1. film of ferroelectric orthorhombic HfO2 (100) on cubic ZrN (100): r²SCAN+rVV10 (remark: this method missed its lab check) electronic contribution to the film's out-of-plane dielectric constant 4.64